DFT results

hybrid DFT (HSE06) predicts that Cd2Zn3SSe4 (C2) has a cell volume of 492.6 Å³ and a number of atoms in the cell of 20.

PET-OMat-S (machine-learned potential) predicts that SnGe2SiS5 (Cm) has a volume of the unit cell of 405.9 Å³ and a number of formula units Z of 2.

DFT (PBEsol) predicts that Hf2WSi6 (C222) has a unit cell volume of 266.7 Å³ and a number of atoms in the cell of 18.

PBEsol+U gives Mg3Zn3S2Te2Se2 (Cm) a volume of the unit cell (Z = 2) of 593.3 Å³.

optB88-vdW gives TaSeS (P3m1) a cell volume of 63.15 Å³ and a number of atoms in the cell of 3.

r2SCAN+U predicts that Li10Fe5Cr7O26 (P1) has a unit cell volume of 502.1 Å³, a number of atoms in the cell of 48 and a volume per atom of 10.46 Å³.

DFT (r2SCAN) predicts that Ta3Ru5B2 (P4/mbm) has a cell volume V of 264.2 Å³ and a number of atoms in the cell of 20.

r2SCAN+rVV10 gives Ca4SiBr4 (C2/m) a volume of the conventional unit cell of 540.9 Å³ and a number of formula units Z of 2.

EAM (force field) gives CoPt2Cu3 (P3m1) a unit cell volume of 74.62 Å³, a number of formula units Z of 1 and a volume per atom of 12.44 Å³.

MACE-MPA-0 (machine-learned potential) gives Hf2MoVO8 (Cmm2) a volume of the unit cell of 291.1 Å³ and a number of formula units Z of 2.

DFT (PBE) predicts that CuAu-ordered In0.5Ga0.5Sb (P-4m2) has a cell volume V of 132.8 Å³ and a number of atoms in the cell of 4.

HSE06+D3 gives C2BrNO (P-1) a cell volume V of 205.6 Å³ and a number of formula units Z of 2.